r²SCAN predicts that ZnNbTi2 (P4/mmm) has a Ti 3d partial density of states at the Fermi level per eV per Ti atom of 0.92, a Nb 4d partial density of states at the Fermi level per eV per Nb atom of 0.59 and a Zn 3d partial density of states at the Fermi level per eV per Zn atom of 0.014.

r²SCAN predicts that In4Rh5V (P4/mmm) has a N(E_F) of 0.54 per eV per atom.

r²SCAN predicts that AlGaK2O4 (I-4) has a lowest zone-centre optic mode frequency (negative when imaginary) of 102.9 1/cm.

PET-OMat-S+D3(BJ) (machine-learned potential) predicts that ScBi2SeS3Cl (Cm) (-0.75% biaxial strain in the (001) plane) (remark: doubtful: it relaxed to a cell whose proportions differ from the given one's by over 8%) has a volume per atom of 23 Å^3/atom.

the study of doping limits (r²SCAN, against HSE06's band edges) predicts that Sc2SrO4 (Cmcm) has an upper limit of the Fermi level under n-type doping, measured down from the CBM of -0.80 eV and a p-type pinning level E_pin − E_VBM of 0.72 eV.

r²SCAN+U predicts that U3MnRb2O11 (R-3c) (T/K = 300) has a 100 × F_cubic/F_harmonic at classical thermal displacements of 14, a 100 × τ_4ph⁻¹/τ_total⁻¹ for heat-carrying modes of 8 and a percentage contribution of tunneling to thermal conductivity of 17.

r²SCAN+rVV10 predicts that PtSeS (P21/m) has a calculated SOC-corrected minimum direct gap of 0.75 eV.

r²SCAN+rVV10 predicts that P63/mmc AuSn(10-10) on P-3m1 SrZn2P2(0001) has a minimum atom–atom distance between film and substrate of 2.59 Å and an interface dipole Δ of -0.158 eV.

HISS+SOC gives the (11-20) surface of Zn3Mg2Se2Te3 (R3m) (thickness t = 8.5 Å) a calculated minimum vertical band gap of 2.875 eV.

r²SCAN+SOC gives holes in PbZrO3 (Pnma) a Seebeck coefficient S at T = 600 K and doping concentration 1e+18 cm⁻³ of 690 μV/K, a Seebeck coefficient S at T = 600 K and doping concentration 1e+19 cm⁻³ of 492 μV/K, a Seebeck coefficient S at T = 600 K and doping concentration 1e+20 cm⁻³ of 297 μV/K and a Seebeck coefficient S at T = 600 K and doping concentration 1e+21 cm⁻³ of 123 μV/K.

r²SCAN+SOC predicts that holes in CoP2 (P21/c) (remark: The undoped crystal's own electrons and holes change the coefficient by 10 μV/K or more up to 10¹⁹ per cm³ at 600 K and up to 10²⁰ at 900 K, and the second set's often at heavier doping and lower temperature too. Those values hang on the gap, and on giving electrons and holes the same relaxation time. r2SCAN usually makes a gap too narrow. HSE06 gives these bands a gap of 0.77 eV) has a Seebeck coefficient S at T = 900 K and doping concentration 1e+18 cm⁻³ of 60 μV/K, a Seebeck coefficient S at T = 900 K and doping concentration 1e+19 cm⁻³ of 172 μV/K, a Seebeck coefficient S at T = 900 K and doping concentration 1e+20 cm⁻³ of 308 μV/K and a Seebeck coefficient S at T = 900 K and doping concentration 1e+21 cm⁻³ of 157 μV/K.

HSE06 predicts that CuAgHgGeSe3Te (P1) has a volume per atom of 26 Å^3/atom.

r²SCAN gives Hg2Cd5S6Se (Imm2) a CBM effective mass of 0.10 m0.

r²SCAN predicts that Sn3CuAg4Se8 (C2/m) has a Sn 5p electron count per atom (filled states) of 1.9, a Se 4p electron count per atom (filled states) of 4.6 and a mean energy of the filled selenium 4p states measured from the Fermi level of -3.32 eV.

r²SCAN+rVV10 gives amorphous As23Sb23Se54 (remark: a learned potential made the glass; its conductivities tend to be high) an amorphous limit of thermal conductivity (Cahill–Pohl) at room temperature of 0.27 W/mK, a Cahill-Pohl minimum thermal conductivity at high temperature of 0.27 W/mK, a longitudinal wave velocity of 2.26 km/s and a shear-wave velocity V_S of 1.18 km/s.

HSE12s gives C10O10Mn2 (C2/c) a calculated minimum vertical band gap of 3.807 eV.

MACE-MPA-0 (machine-learned potential) gives CoAuSn4 (P4/mmm) a C44 of 14.45 GPa, a Poisson's ratio (Voigt–Reuss–Hill average) of 0.370, a polycrystalline longitudinal sound velocity of 3.491 km/s, a transverse wave speed c_T in a polycrystalline solid of 1.587 km/s and a θ_D from the mean sound velocity of 187.4 K.

Boltzmann equation in r²SCAN+rVV10 gives AgZn2AlSe4 (I-42m) a lattice thermal conductivity anisotropy ratio κ_max/κ_min at room temperature (BTE, r2SCAN) of 1.16, a 300 K lattice thermal conductivity (LTC) in the lowest-κ direction from r2SCAN Boltzmann transport calculations of 2.70 W/mK, a r2SCAN+vdW average phonon linewidth-to-frequency ratio at room temperature of 2.0 % and an orientation-averaged phonon thermal conductivity at room temperature from r²SCAN Boltzmann transport calculations of 2.99 W/mK.

r²SCAN+U+rVV10 gives Rb2KVI6 (R-3) a fully spin-polarised energy range at the top of the valence band of 0.04 eV and an energy of the other spin channel's band edge above the conduction band minimum of 1.26 eV.

r²SCAN+rVV10 gives Cu2Fr3Br7 (I4/mmm) a plasma frequency ω_p of 2.02 eV, a Fermi velocity v_F (rms) of 4.59 ×10⁵ m/s, a product of electrical resistivity ρ and carrier mean free path λ of 56.0 ×10⁻¹⁶ Ω m², a lowest Drude plasma frequency of 0.18 eV, a largest principal value of ω_p of 2.47 eV and a ρλ product along the best axis of 37.5 ×10⁻¹⁶ Ω m².

r²SCAN+rVV10 gives Sn2GeTe3 (P3m1) (temperature: 300) a largest principal value of the r2SCAN BTE lattice thermal conductivity tensor at room temperature of 1.52 W/mK, a r2SCAN-BTE orientationally averaged lattice thermal conductivity at room temperature in the isotopically pure limit of 1.39 W/mK, a four-phonon (4ph) share of scattering among the phonons responsible for heat transport at room temperature from the Peierls–Boltzmann equation in r2SCAN of 17.5 %, a mean free path above which phonons carry half of the heat at room temperature (Boltzmann transport, r²SCAN) of 5.9 nm, a lattice thermal conductivity along the a axis at room temperature from the Boltzmann transport equation with r2SCAN of 1.52 W/mK and a κ_ph(300 K) parallel to b from the Peierls–Boltzmann equation at the r²SCAN level of 1.52 W/mK.

r²SCAN predicts that Ba4Ni3C5 (C2/m) has a plasma frequency ω_p of 1.36 eV, a Fermi velocity v_F (rms) of 2.11 ×10⁵ m/s, a product of electrical resistivity ρ and carrier mean free path λ of 62.6 ×10⁻¹⁶ Ω m², a lowest Drude plasma frequency of 0.70 eV, a largest principal value of ω_p of 1.83 eV and a ρλ product along the best axis of 37.5 ×10⁻¹⁶ Ω m².

r²SCAN+U gives CrCaKO4 (P21/m) a volume per atom of 16 Å^3/atom.

r²SCAN predicts that Al4YGd3O12 (Pm) has a calculated bandgap of 4.9 eV.